First-principles data

Compound & Functional & Remark & Result \\
\hline
crystalline W$_{3}$ZrN$_{4}$ electrode on a-Al$_{2}$O$_{3}$, with 4.5 O/nm² at the interface & r2SCAN & a learned potential made the glass; this method failed its lab check & gate electrode EWF 5.018 eV \\
AuTi electrode on a-SiO$_{2}$ & r2SCAN & a learned potential made the glass & gate electrode EWF 4.129 eV; workfunction of the detached gate metal 4.070 eV; rigid work of separation 0.934 J/m2 \\
Sr electrode on a-HfO$_{2}$ & r2SCAN & a learned potential made the glass; this method failed a lab check: effective work function on HfO₂ & gate electrode EWF 3.20 eV \\
crystalline MoTa electrode on a-ZrO$_{2}$, with 2 O/nm² at the interface & r2SCAN & a learned potential made the glass; this method failed its lab check & gate electrode EWF 3.817 eV \\
crystalline MoTaC$_{2}$ electrode on a-ZrO$_{2}$ & r2SCAN & a learned potential made the glass; this method failed its lab check & gate electrode EWF 4.094 eV \\
W$_{3}$V electrode on a-SiO$_{2}$ & r2SCAN & a learned potential made the glass & gate electrode EWF 4.046 eV; workfunction of the detached gate metal 4.192 eV \\
crystalline Nb3Al on amorphous ZrO2 with 2 O/nm² between them & r2SCAN & a learned potential made the glass; this method failed its lab check & gate electrode EWF 3.632 eV \\
Ti3Mn on amorphous HfSiO4 & r2SCAN & a learned potential made the glass; this method failed a lab check: effective work function on HfO₂ & gate electrode EWF 3.914 eV \\
Zr3Ni on amorphous SiO2 & r2SCAN & a learned potential made the glass & gate electrode EWF 3.481 eV; workfunction of the detached gate metal 3.315 eV; rigid work of separation 2.704 J/m2 \\
crystalline Nb$_{3}$Ru electrode on a-HfO$_{2}$ & r2SCAN & a learned potential made the glass; this method failed its lab check & gate electrode EWF 3.976 eV \\
largely disordered VZr electrode on a-Al$_{2}$O$_{3}$, with 2 O/nm² at the interface & r2SCAN & a learned potential made the glass; this method failed its lab check & gate electrode EWF 3.555 eV \\
TiSi$_{3}$ electrode on a-HfO$_{2}$ & r2SCAN & a learned potential made the glass; this method failed a lab check: effective work function on HfO₂ & gate electrode EWF 3.82 eV \\
Zn$_{3}$Fe electrode on a-HfO$_{2}$ & r2SCAN & a learned potential made the glass; this method failed a lab check: effective work function on HfO₂ & gate electrode EWF 3.821 eV \\
crystalline Mo$_{3}$ZrN$_{4}$ electrode on a-HfO$_{2}$ & r2SCAN & a learned potential made the glass; this method failed its lab check & gate electrode EWF 3.686 eV \\
crystalline Hf$_{3}$AlN$_{4}$ electrode on a-ZrO$_{2}$, with 4.5 O/nm² at the interface & r2SCAN & a learned potential made the glass; this method failed its lab check & gate electrode EWF 3.679 eV \\
HfW electrode on a-ZrO$_{2}$ & r2SCAN & a learned potential made the glass; this method failed a lab check: effective work function on HfO₂ & gate electrode EWF 3.69 eV \\